First-principles data

With r2SCAN+U, we obtain for NaV(SO4)F2 (space group P2_1/m) a volume of 13.6 Å³/atom.
Calculations on P_In in ordered In0.25Al0.75P (space group P-43m) with DD-RSH-CAM yield an emission FWHM at room temperature for hole capture in charge state +1 of 0.32 eV.
With DFT (r2SCAN), we obtain for HgNpGe2O8 (space group C2/m) an energy separation to the next valence band of the same spin of 0.12 eV.
Calculations on Ba2Pt4InGe3 (space group P-4m2) with DFT (r2SCAN) yield an interband part of Im ε(ω) at a photon energy of 3 eV of 7.0 and an interband part of Im ε(ω) at a photon energy of 5 eV of 6.8.
Calculations on Al_Zn in AgZnPS4 (space group Pna2_1) with hybrid DFT (HSE06) (remark: further charges may be stable) yield a (1+/1-) defect level above the top of the valence band of 2.55 eV, a (1+/1-) defect level below the bottom of the conduction band of 0.85 eV, a (1-/3-) defect level above the top of the valence band of 3.29 eV and a (1-/3-) defect level below the bottom of the conduction band of 0.11 eV.
With DFT (r2SCAN), we obtain for lanthanum palladium platinum silicide (La3Pd4Pt2Si6) (space group P4mm) a density of states at the Fermi energy including spin-orbit interaction of 0.49 per eV per atom.
With DFT (PBEsol), we obtain for magnesium thallium chloride (MgTl2Cl4) (space group C2/m) an average electronic part of the relative permittivity of 4.108 and a directionally averaged long-wavelength refractive index of 2.027.
With hybrid DFT (HSE06), we obtain for K2(O2)Cl (space group I4/mmm) a calculated band-gap energy of 2.53 eV.
With MACE-MPA-0 (machine-learned potential), we obtain for barium gold phosphide (Ba2AuP) (space group Fm-3m) (+1.5% isotropic strain within the (111) plane) an E(ε) − E(0) of 2.081 meV/atom and an average in-plane stress (tensile positive) of 0.688 GPa.
With DFT (r2SCAN), we obtain for barium nickel selenide (BaNi3Se4) (space group P2_1/c) (remark: the magnetic order is undecided) a magnetic moment per atom of 0.06 μB/atom.
With r2SCAN+U, we obtain for silver chromium fluoride (Ag3CrF6) (space group R-3c) a Curie temperature TC of 1.1 K, a magnetic ordering temperature in the mean-field approximation of 1.4 K, a Weiss temperature of 1.4 K, a spin-wave bandwidth of 0.42 meV, a magnon stiffness constant D of 1.3 meV Å² and a micromagnetic exchange stiffness of 0.01 pJ/m.
Calculations on CSe2 (space group Pna21) with G0W0+BSE yield a ground-state direct-exciton binding energy of 1.581 eV, a spectral position of the lowest-energy bright exciton of 3.140 eV and a n(589 nm) with excitonic effects of 2.127.
Calculations on lanthanum copper silver germanide (La2CuAgGe2) (space group P-6m2) with DFT (PBEsol) yield a volume of 22.3 Å³/atom.
Calculations on the Mg(0001)/WS2 monolayer junction with r2SCAN+rVV10 yield a work of separation without relaxation of 0.497 J m⁻², an interlayer distance of 2.74 Å, a work function Φ of the contact of 3.96 eV and a vacuum level shift on adding the 2D layer of 0.390 eV.
With DFT (r2SCAN), we obtain for BaPr2ZnO5 (space group I4/mcm) (at 600 K) a lattice thermal conductivity along the a axis of 1.7 W/m-K, a LTC along the b-axis of 1.7 W/m-K and a LTC along the c-axis of 1.8 W/m-K.
Calculations on KNaPd3PtSe6 (space group P3m1) with hybrid DFT (HSE06) yield a calculated smallest direct gap of 1.84 eV.